## Rb2NaAl3F12 (#11)
DFT-r2SCAN results
rms displacement at 298 K (Rb, a): 0.144 Å
rms displacement at 298 K (Rb, b): 0.168 Å
rms displacement at 298 K (Rb, c): 0.132 Å
rms displacement at 298 K (Na, a): 0.106 Å
rms displacement at 298 K (Na, b): 0.114 Å
rms displacement at 298 K (Na, c): 0.116 Å

## Cu2CdSiSe2S2 (#5), hole transport
r2SCAN + spin-orbit coupling results
remark: The undoped crystal's own electrons and holes change the coefficient by 10 μV/K or more up to 10¹⁸ per cm³ at 900 K, and the second set's often at heavier doping and lower temperature too. Those values hang on the gap, and on giving electrons and holes the same relaxation time. r2SCAN usually makes a gap too narrow. HSE06 gives these bands a gap of 1.85 eV
highest power factor over relaxation time (300 K): 24 ×10¹⁰ W/(m K² s)
highest power factor over relaxation time (600 K): 60 ×10¹⁰ W/(m K² s)
highest power factor over relaxation time (900 K): 79 ×10¹⁰ W/(m K² s)

## La4Rh7As6 (#229)
DFT-r2SCAN results
unscreened plasma energy of free electrons: 2.27 eV
lowest plasmon: 15.83 eV
plasmonic quality −ε1/ε2 at 633 nm: 0.11
sunlight absorbed by an opaque piece: 48 %
daylight through a 10 nm film: 34 %
mean interband ε2 from 800 to 2500 nm: 37

## Ba2PdAu6Si (#166), neutral Ba vacancy (V_Ba), 30-atom cell
DFT-r2SCAN results
mean outward shift of the defect site's first shell of neighbours: -0.014 Å
largest shift of a host atom: 0.290 Å

## Ni4AuGa3 (#123), neutral Ni vacancy (V_Ni), 32-atom cell, from the pure elements
DFT-r2SCAN results
defect formation energy: 0.3 eV

## BaCaZnIn (F-43m), Zr substituting for Ca, 1 in 8
DFT-HSE06 results
remark: doubtful
substitution energy: 1.1 eV

## Nb (110) (Im-3m)/B6As (10-11) (R-3m) interface, fit 3
r2SCAN+rVV10 results
shortest distance across: 2.43 Å
interface dipole: -0.636 eV

## LaBiO4 (#15)
DFT-r2SCAN results
density: 7.84 g/cm³
energy above competing phases: 45 meV/atom
cohesive energy: 5.06 eV/atom